Computed values

La₂Ag₂In₃ (space group C2/m, no. 12) was studied in DFT-r2SCAN, where its absorptive part of the interband relative permittivity at 3 eV equals 10 and its absorptive part of the interband relative permittivity at 5 eV equals 5.9.
MgGaF₅ (space group P-1, no. 2) was studied in DFT-r2SCAN, where its calculated band gap equals 6.48 eV.